| Crystal | Space group | System | Theory | Remark | Result | measured |
|---|---|---|---|---|---|---|
| Al3Ga2Sr2Ba | #194 | - | r2SCAN meta-GGA | - | C11 87.3 GPa; C12 21.2 GPa; C13 24.2 GPa; C33 81.8 GPa; C44 31.9 GPa | - |
| Ba5Si2N6 | P212121 | Al on Si's site, site 4a at 0.19 0.38 0.15 | HSE06 hybrid DFT | - | ε(0/-1) − Ev 0.54 eV; Ec − ε(0/-1) 1.94 eV | - |
| wurtzite lithium iodide | - | - | r²SCAN+rVV10 | - | compression modulus 17 GPa | LiI (Fm-3m): bulk modulus = 16.8 GPa (isothermal, static compression) |
| Ru2Ag2O7 | #12 | - | r2SCAN meta-GGA | - | CBM effective mass 5.60 m0 | - |
| MgSiBi2 | P4/mmm | - | optB88-vdW | - | ΔEf 0.28 eV atom⁻¹ | - |
| TiSi2(010) [Cmcm]/cubic Gd3Ga5O12(110) junction | - | - | r²SCAN+rVV10 | this method failed a lab check: work of separation | W_sep 2.58 J m⁻² | - |
| AlSiSe3 | #162 | V_Si defect | r²SCAN+rVV10 with HSE06 band edges | further charges may be stable | no-phonon line energy for hole trapping by the defect in charge state -1 1.30 eV; classical activation barrier to radiationless hole capture at a centre of charge -1 0.03 eV | - |
| Rh2CrTe4 | #12 | - | r2SCAN meta-GGA | - | C11 95.7 GPa; C12 39.6 GPa; C13 34.9 GPa; C22 134 GPa; C23 60.2 GPa; C33 115 GPa | - |
| AlCuMn2 | #225 | - | r2SCAN meta-GGA | - | spin-spiral stabilization energy relative to the most stable collinear configuration 12.9 meV per magnetic atom; spin-spiral rotation angle per unit length 234 ° per nm; pitch length of the magnetic spiral 15 angstrom; angle away from parallel or antiparallel alignment for the spiral's nearest rotating spins 57 deg | - |
| silver bismuth diselenide | #141 | - | r²SCAN+rVV10 | - | Ag 4d orbital occupancy per atom 9.9; centre of gravity of the occupied Ag 4d states with respect to the top of the valence band -3.60 eV; Bi 6s orbital occupancy per atom 1.9; centre of gravity of the occupied Bi 6s states with respect to the top of the valence band -11.06 eV; Bi 6p orbital occupancy per atom 2.3; Se 4p orbital occupancy per atom 4.7 | - |
| Hf2Sn | P63/mmc | - | r2SCAN meta-GGA | - | density 12.35 g/cm³; decomposition energy (negative if stable) 65 meV atom⁻¹; cohesive energy per atom 5.65 eV atom⁻¹; DOS at EF 0.30 per eV per atom | - |
| IrSc3O6 | #148 | - | r²SCAN+rVV10 | - | ΔEf -3.08 eV atom⁻¹ | - |
| Al4ZnAs4Se | #160 | - | r2SCAN meta-GGA | - | C11 137 GPa; C12 45.4 GPa; C13 37.0 GPa; C33 146 GPa; C44 36.7 GPa; C14 -12.5 GPa | - |
| UCrI6 | #12 | - | HSE06 hybrid DFT | - | theoretical smallest valence-to-conduction band separation at the same k-point 1.60 eV | - |
| Pt3Fe | #47 | - | r2SCAN meta-GGA | - | electronic density of states N(EF) with SO coupling 0.76 per eV per atom; spin-orbit-corrected cohesive energy E_coh 5.22 eV atom⁻¹ | - |
| (011) MnMo5Ta6 surface | #71 | terminated by half a plane of Mn, with Ta beneath | r2SCAN meta-GGA | - | sphere-integrated magnetisation of the outermost manganese atoms 4.01 μ_B | - |